NiSc2B4O10 (P2_1/c) by r2SCAN+U => minimum B–O interatomic distance 1.41 Å, minimum Ni–O interatomic distance 1.97 Å, minimum Sc–O interatomic distance 2.06 Å
MgSnP2O7 (P2_1/c) by r2SCAN => minimum P–O interatomic distance 1.51 Å, minimum Mg–O interatomic distance 2.00 Å, minimum Sn–O interatomic distance 2.20 Å
ErYO2(CN2) (P3m1) by r2SCAN => minimum C–N interatomic distance 1.23 Å, minimum Er–O interatomic distance 2.20 Å, minimum Y–O interatomic distance 2.22 Å
Sr2CuF8 (C2/m) by r2SCAN => minimum Cu–F interatomic distance 1.77 Å, NN F–F separation 1.94 Å, minimum Sr–F interatomic distance 2.45 Å
C14H13AuCl2N4O2 (P-1) by r2SCAN+rVV10 => minimum N–H interatomic distance 1.01 Å, minimum C–H interatomic distance 1.08 Å, minimum C–O interatomic distance 1.23 Å, minimum C–N interatomic distance 1.33 Å, minimum Au–N interatomic distance 2.01 Å, minimum Au–Cl interatomic distance 2.29 Å
BaLa2Ag2Sn2 (R-3m) by r2SCAN => minimum Ag–Sn interatomic distance 2.93 Å, minimum La–Ag interatomic distance 3.09 Å, minimum Ba–Sn interatomic distance 3.68 Å
YMg3Pd12 (P4/mmm) by r2SCAN => minimum Mg–Pd interatomic distance 2.76 Å, NN Pd–Pd separation 2.76 Å, minimum Y–Pd interatomic distance 2.83 Å
Sr2Bi2O2Te3 (C2/m) by r2SCAN+rVV10 => minimum Bi–O interatomic distance 2.12 Å, minimum Sr–O interatomic distance 2.47 Å, minimum Bi–Te interatomic distance 3.09 Å
Nb3W3Mo2 (Immm) by r2SCAN => minimum Nb–Mo interatomic distance 2.76 Å, minimum W–Mo interatomic distance 2.76 Å, NN W–W separation 2.78 Å, NN Nb–Nb separation 2.79 Å
Pd4Cu3As2 (P-3m1) by r2SCAN => NN Cu–Cu separation 2.45 Å, minimum Cu–As interatomic distance 2.50 Å, minimum Pd–As interatomic distance 2.53 Å, minimum Pd–Cu interatomic distance 2.66 Å
Nb4NiGe (P4/mcc) by r2SCAN => NN Ge–Ge separation 2.50 Å, NN Ni–Ni separation 2.50 Å, minimum Nb–Ni interatomic distance 2.61 Å
Hf2NbCo2 (Immm) by r2SCAN => minimum Nb–Co interatomic distance 2.39 Å, minimum Hf–Co interatomic distance 2.79 Å